HP2-silicon disulfide, P<sub>S</sub> center, site multiplicity 4, Wyckoff letter e, coordinates 0.41 0.14 0.58
functional: hybrid DFT (HSE06)
E(0/+) - E<sub>VBM</sub>: 0.81 eV
E<sub>CBM</sub> - E(0/+): 3.05 eV
E(−/0) - E<sub>VBM</sub>: 2.20 eV
E<sub>CBM</sub> - E(−/0): 1.66 eV

monoclinic BiRuSe (space group P2<sub>1</sub>/c, No. 14), Sb<sub>Se</sub> center
functional: r²SCAN with HSE06 band edges
E(−/0) - E<sub>VBM</sub>: 0.01 eV
E<sub>CBM</sub> - E(−/0): 0.94 eV

theta-alumina, Hf<sub>Al</sub>-Va<sub>Al</sub> pair
functional: hybrid DFT (HSE06)
E(0/+) - E<sub>VBM</sub>: 0.92 eV
E<sub>CBM</sub> - E(0/+): 5.65 eV
E(−/0) - E<sub>VBM</sub>: 1.32 eV
E<sub>CBM</sub> - E(−/0): 5.25 eV
E(2−/−) - E<sub>VBM</sub>: 1.94 eV
E<sub>CBM</sub> - E(2−/−): 4.63 eV

monoclinic Zn<sub>2</sub>Ge<sub>2</sub>AsP<sub>3</sub> (space group C2, No. 5), O<sub>P</sub> center, 2b site (0, 0.76, 0.5)
functional: hybrid DFT (HSE06)
E(−/+) - E<sub>VBM</sub>: 0.71 eV
E<sub>CBM</sub> - E(−/+): 1.08 eV

monoclinic K<sub>2</sub>ThSeS<sub>2</sub> (space group C2/m, No. 12), Nb<sub>Th</sub> center
functional: DD-RSH-CAM
E(+/2+) - E<sub>VBM</sub>: 1.03 eV
E<sub>CBM</sub> - E(+/2+): 3.44 eV
E(0/+) - E<sub>VBM</sub>: 2.14 eV
E<sub>CBM</sub> - E(0/+): 2.33 eV
E(−/0) - E<sub>VBM</sub>: 2.93 eV
E<sub>CBM</sub> - E(−/0): 1.55 eV

tetragonal CsNaTe (space group P4/nmm, No. 129), Tm<sub>Na</sub> center
functional: DD-RSH-CAM
remark: further charges may be stable; 4f levels left out
E(+/2+) - E<sub>VBM</sub>: 2.90 eV
E<sub>CBM</sub> - E(+/2+): 0.92 eV

beta-silicon nitride (space group P6<sub>3</sub>/m, No. 176), C<sub>N</sub>-P<sub>Si</sub> pair
functional: PBE0
E(+/2+) - E<sub>VBM</sub>: 0.73 eV
E(0/+) - E<sub>VBM</sub>: 1.40 eV
E(2−/0) - E<sub>VBM</sub>: 5.20 eV

rhombohedral sodium metathioborate (space group R-3c, No. 167), Be<sub>B</sub> center
functional: r²SCAN with HSE06 band edges
E(−/0) - E<sub>VBM</sub>: 0.90 eV
E<sub>CBM</sub> - E(−/0): 2.59 eV

brannerite-type CdV2O6 (space group C2/m), Cl on O's site, site 4i at 0.33 0 0.87
functional: hybrid DFT (HSE06)
remark: further charges may be stable
E(0/+) - E<sub>VBM</sub>: 2.15 eV
E<sub>CBM</sub> - E(0/+): 1.54 eV

bodieite (Bi<sub>2</sub>(SO<sub>4</sub>)(TeO<sub>3</sub>)<sub>2</sub>), H<sub>i</sub> center
functional: r²SCAN with HSE06 band edges
E(−/+) - E<sub>VBM</sub>: 3.32 eV
E<sub>CBM</sub> - E(−/+): 1.62 eV

orthorhombic PtOF<sub>2</sub> (space group Pca2<sub>1</sub>, No. 29), Va<sub>F</sub> center, site at 0.15 0.38 0.12, multiplicity 4, Wyckoff letter a
functional: DD-RSH-CAM
remark: further charges may be stable
E(0/+) - E<sub>VBM</sub>: 0.95 eV
E<sub>CBM</sub> - E(0/+): 2.66 eV

aluminum nitride, S<sub>N</sub>-N<sub>i</sub> pair
functional: DFT (r2SCAN)
remark: the host may rearrange around S_N–N_i(-2)
E(2−/0) - E<sub>VBM</sub>: 3.93 eV

orthorhombic FeAs<sub>4</sub> (space group C222<sub>1</sub>, No. 20), Va<sub>As</sub> center, 8c (0.22, 0.48, 0.7)
functional: r²SCAN with HSE06 band edges
E(2−/−) - E<sub>VBM</sub>: 1.07 eV
E<sub>CBM</sub> - E(2−/−): 0.43 eV

tetragonal scandium tellurate (space group P4<sub>2</sub>/mnm, No. 136), Mn<sub>Sc</sub> center
functional: r²SCAN with HSE06 band edges
E(−/0) - E<sub>VBM</sub>: 2.51 eV
E<sub>CBM</sub> - E(−/0): 1.84 eV
E(4−/−) - E<sub>VBM</sub>: 3.77 eV
E<sub>CBM</sub> - E(4−/−): 0.57 eV

orthorhombic C<sub>6</sub>H<sub>7</sub>BrO<sub>3</sub> (space group P2<sub>1</sub>2<sub>1</sub>2<sub>1</sub>, No. 19), F<sub>O</sub> center
functional: hybrid DFT (HSE06)
E(0/+) - E<sub>VBM</sub>: 2.50 eV
E<sub>CBM</sub> - E(0/+): 2.87 eV
E(−/0) - E<sub>VBM</sub>: 3.94 eV
E<sub>CBM</sub> - E(−/0): 1.43 eV

orthorhombic Ba<sub>2</sub>Ga<sub>6</sub>O<sub>11</sub> (space group Pnnm, No. 58), H<sub>i</sub> center
functional: DD-RSH-CAM
E(−/+) - E<sub>VBM</sub>: 4.95 eV
E<sub>CBM</sub> - E(−/+): 1.33 eV

HfO<sub>2</sub> glass, Va<sub>O</sub> center, average over sites
functional: hybrid DFT (HSE06)
remark: this method failed its lab check; a learned potential made the glass
E(2−/−) - E<sub>VBM</sub>: 4.84 eV
E<sub>CBM</sub> - E(2−/−): 0.78 eV
E(0/2+) - E<sub>VBM</sub>: 4.33 eV
E<sub>CBM</sub> - E(0/2+): 1.29 eV
E(2−/0) - E<sub>VBM</sub>: 4.90 eV
E<sub>CBM</sub> - E(2−/0): 0.71 eV

hexagonal Zr<sub>2</sub>N<sub>2</sub>Se (space group P6<sub>3</sub>/mmc, No. 194), F<sub>Se</sub> center
functional: r²SCAN with HSE06 band edges
E(0/+) - E<sub>VBM</sub>: 1.14 eV
E<sub>CBM</sub> - E(0/+): 0.01 eV

CdTe (space group P6422), Te vacancy
functional: DD-RSH-CAM
remark: further charges may be stable
E(0/2+) - E<sub>VBM</sub>: 1.07 eV
E<sub>CBM</sub> - E(0/2+): 0.07 eV

RuTe2 (space group Pa-3), I on Te's site
functional: hybrid DFT (HSE06)
E(0/+) - E<sub>VBM</sub>: 0.74 eV
E<sub>CBM</sub> - E(0/+): 0.00 eV

hexagonal Sr<sub>3</sub>Ta<sub>6</sub>Si<sub>4</sub>O<sub>26</sub> (space group P-62m, No. 189), Si<sub>Ta</sub> center
functional: r²SCAN with HSE06 band edges
remark: further charges may be stable
E(−/0) - E<sub>VBM</sub>: 1.61 eV
E<sub>CBM</sub> - E(−/0): 3.10 eV

HfZrO4 (space group Pc), La on Hf's site next to Sr on Hf's site, an ordered alloy
functional: DFT (r2SCAN)
remark: the host may rearrange around La_Hf–Sr_Hf(+1)
E(0/+) - E<sub>VBM</sub>: 0.03 eV

TiFeIrAl (space group F-43m), Ti vacancy
functional: r²SCAN with HSE06 band edges
E(4−/2−) - E<sub>VBM</sub>: 1.10 eV
E<sub>CBM</sub> - E(4−/2−): 0.52 eV

tetragonal Y<sub>4</sub>Si<sub>2</sub>O<sub>7</sub>S<sub>3</sub> (space group I4<sub>1</sub>/amd, No. 141), N<sub>O</sub> center, site multiplicity 8, Wyckoff letter e, coordinates 0 0.25 0.15
functional: r²SCAN with HSE06 band edges
remark: further charges may be stable
E(0/+) - E<sub>VBM</sub>: 0.75 eV
E<sub>CBM</sub> - E(0/+): 2.79 eV
E(−/0) - E<sub>VBM</sub>: 0.92 eV
E<sub>CBM</sub> - E(−/0): 2.61 eV

kesterite copper zinc germanium sulfide, F<sub>S</sub> center
functional: hybrid DFT (HSE06)
E(−/+) - E<sub>VBM</sub>: 1.04 eV
E<sub>CBM</sub> - E(−/+): 0.87 eV

α-magnesium arsenide, Se<sub>As</sub> center, Wyckoff position 24d at (0.27, 0, 0.25)
functional: r²SCAN with HSE06 band edges
E(0/+) - E<sub>VBM</sub>: 2.02 eV
E<sub>CBM</sub> - E(0/+): 0.03 eV

orthorhombic dicalcium aluminate (space group Fmmm, No. 69), O<sub>i</sub> center
functional: r²SCAN with HSE06 band edges
remark: further charges may be stable
E(−/0) - E<sub>VBM</sub>: 2.18 eV
E<sub>CBM</sub> - E(−/0): 2.98 eV
E(2−/−) - E<sub>VBM</sub>: 2.28 eV
E<sub>CBM</sub> - E(2−/−): 2.87 eV

triclinic C<sub>16</sub>H<sub>14</sub>CuIN<sub>2</sub>S<sub>3</sub> (space group P-1, No. 2), Va<sub>H</sub> center, 2i site at (0.18, 0.92, 0.2)
functional: r²SCAN+rVV10 with HSE06 band edges
remark: further charges may be stable
E(−/0) - E<sub>VBM</sub>: 1.76 eV
E<sub>CBM</sub> - E(−/0): 1.22 eV

ordered inverse spinel magnesium gallate (space group P4<sub>1</sub>22, No. 91), Va<sub>Ga</sub> center, 4b site (0.5, 0.24, 0)
functional: hybrid DFT (HSE06)
E(3−/2−) - E<sub>VBM</sub>: 2.57 eV
E<sub>CBM</sub> - E(3−/2−): 2.18 eV

Ga<sub>2</sub>O<sub>3</sub> glass, Fe<sub>Ga</sub> center, average over sites
functional: hybrid DFT (HSE06)
remark: this method failed its lab check; a learned potential made the glass
E(0/+) - E<sub>VBM</sub>: 0.97 eV
E<sub>CBM</sub> - E(0/+): 2.78 eV
E(−/0) - E<sub>VBM</sub>: 3.36 eV
E<sub>CBM</sub> - E(−/0): 0.39 eV

cubic barium stannate (space group Pm-3m, No. 221), Ba<sub>i</sub> center
functional: r²SCAN with HSE06 band edges
remark: further charges may be stable
E(0/+) - E<sub>VBM</sub>: 2.50 eV
E<sub>CBM</sub> - E(0/+): 0.01 eV

hexagonal cadmium sulfide (space group P6<sub>3</sub>mc, No. 186), Y<sub>Cd</sub> center, site at 0 0 0, multiplicity 2, Wyckoff letter a
functional: r²SCAN+rVV10 with HSE06 band edges
E(0/+) - E<sub>VBM</sub>: 2.15 eV
E<sub>CBM</sub> - E(0/+): 0.03 eV